DFT results

According to r2SCAN+D4, GdCuAs2 (P4/nmm) (remark: other calculations of this phase find no net moment) has a magnetic moment of 6.97 μB/formula unit.

According to r2SCAN, Sc4Au2O (I4/mmm) has a magnetic moment of 0.55 μB/formula unit.

According to r2SCAN, monoclinic CaAgCuO4 (C2/c) has a magnetic moment of 0.00 μB/formula unit.

At the PBEsol level, CuFe7C2 (P4/mmm) (remark: another spin order may be lower) shows a magnetic moment of 13.38 μB/formula unit.

At the PBE level, tetragonal Ni6AlGe (P4/mmm) shows a magnetic moment of 0.89 μB/formula unit.

At the r2SCAN level, tetragonal PrAu2Si2 (I4/mmm) (remark: other calculations of this phase find no net moment) shows a magnetic moment of 2.27 μB/formula unit.

At the PBE level, VTaTe4 (P2/m) (remark: other calculations of this phase find no net moment) shows a magnetic moment of 1.33 μB/formula unit.

According to HSE06+D3, rhombohedral Y2Te2S (R-3m) has a magnetic moment of 0.00 μB/formula unit.

According to HSE06, pyrochlore Bi2Sn2O7 (Fd-3m) has a magnetic moment of 0.00 μB/formula unit.

According to r2SCAN, triclinic Na2CaP2O7 (P-1) has a magnetic moment of 0.00 μB/formula unit.

According to WC, CoNi2 (Fmmm) (remark: another spin order may be lower) has a magnetic moment of 2.88 μB/formula unit.

At the r2SCAN level, monoclinic Mn6N (C2/m) shows a magnetic moment of 0.00 μB/formula unit.

According to r2SCAN+rVV10, triclinic Mg3W3Si4O10S6F2 (P-1) has a magnetic moment of 0.00 μB/formula unit.

At the r2SCAN level, β-Mn2V2O7 shows a magnetic moment of 9.99 μB/formula unit.

According to HSE06+D3, Zn5TeSe4 (I-4m2) has a magnetic moment of 0.00 μB/formula unit.

According to vdW-DF-C09, tetragonal Ni3Co4 (I4/mmm) has a magnetic moment of 8.28 μB/formula unit.

At the PBE level, tetragonal Mn2ZnAl (P4/mmm) (remark: other calculations of this phase find no net moment) shows a magnetic moment of 5.06 μB/formula unit.

At the PBEsol level, cubic HfTaMn2 (Fm-3m) shows a magnetic moment of 0.43 μB/formula unit.

At the LDA level, tetragonal MgMnGe (P4/nmm) (remark: other calculations of this phase find no net moment) shows a magnetic moment of 1.76 μB/formula unit.

At the WC level, cubic HfMnPtRh (F-43m) (remark: another spin order may be lower) shows a magnetic moment of 4.47 μB/formula unit.

At the r2SCAN+rVV10 level, monoclinic KNaIrO4 (C2/c) shows a magnetic moment of 3.00 μB/formula unit.

At the HSE06 level, rhombohedral FeNiTi2O6 (R3) (remark: another spin order may be lower) shows a magnetic moment of 6.0 μB/formula unit.

According to PBE, hexagonal LuIr3 (P63/mmc) has a magnetic moment of 0.00 μB/formula unit.

According to r2SCAN+rVV10, Cs2GaBrF4 (P4/mmm) has a magnetic moment of 0.00 μB/formula unit.